DFT results

Task: estimate the r2SCAN result for SrPdAuIn2 [P4/nmm].
Answer: unscreened Drude ħω_p 4.89 eV, minimum unscreened plasma energy over polarizations 3.65 eV, position of the lowest plasmon resonance 10.77 eV, −Re(ε)/Im(ε) at a wavelength of 633 nm 0.97, solar energy absorption of an opaque layer 30 % and visible light transmission (VLT) through a 10 nm film 36 %

Task: estimate the r²SCAN+U result for Na2Ni5O10 [C2/m, monoclinic] (temperature: 300) (remark: without scattering by spins).
Answer: largest principal value of the r2SCAN+U BTE lattice thermal conductivity tensor at room temperature 14.46 W/m·K, average lattice thermal conductivity of the isotopically pure crystal at room temperature (BTE, r2SCAN+U) 9.78 W/m·K, a-axis lattice thermal conductivity κ_lat at room temperature (r2SCAN+U, phonon BTE) 14.44 W/m·K, r2SCAN+U phonon thermal conductivity in the b direction at room temperature from the Boltzmann transport equation 12.86 W/m·K and r²SCAN+U Boltzmann transport lattice thermal conductivity κ_lat along [001] at room temperature 3.00 W/m·K